Simulation summary

## tetragonal Ca2ZrPt4Ga3 [P-4m2, #115]
DFT (r2SCAN) results
mean Bader charge on calcium atoms: 1.44 e
mean Bader charge on zirconium atoms: 1.62 e
mean Bader charge on platinum atoms: -1.35 e
mean Bader charge on gallium atoms: 0.30 e

## monoclinic Sr8CuIn2 [C2/m, #12]
DFT (r2SCAN) results
mean Bader charge on strontium atoms: 1.05 e
mean Bader charge on copper atoms: -2.74 e
mean Bader charge on indium atoms: -2.84 e

## trigonal RbPbGaF6 [P312, #149]
DFT (r2SCAN) results
mean Bader charge on rubidium atoms: 0.93 e
mean Bader charge on lead atoms: 1.61 e
mean Bader charge on gallium atoms: 2.19 e
mean Bader charge on fluorine atoms: -0.79 e

## rhombohedral germanium(II) selenide [R3m, #160]
DFT (r2SCAN) results
mean Bader charge on germanium atoms: 0.69 e
mean Bader charge on selenium atoms: -0.69 e

## orthorhombic TiWB [Fmmm, #69]
DFT (r2SCAN) results
mean Bader charge on titanium atoms: 1.29 e
mean Bader charge on tungsten atoms: 0.00 e
mean Bader charge on boron atoms: -1.29 e

## CaNi2H6 [P6/mmm]
DFT (r2SCAN) results
mean Bader charge on calcium atoms: 1.53 e
mean Bader charge on nickel atoms: 0.29 e
mean Bader charge on hydrogen atoms: -0.35 e

## tetragonal YbSe2 [P4/nmm, #129]
DFT (r2SCAN) results
mean Bader charge on ytterbium atoms: 1.72 e
mean Bader charge on selenium atoms: -0.86 e

## monoclinic R-13B1 [P21/c, #14]
r2SCAN+rVV10 results
mean Bader charge on carbon atoms: 2.01 e
mean Bader charge on bromine atoms: 0.00 e
mean Bader charge on fluorine atoms: -0.67 e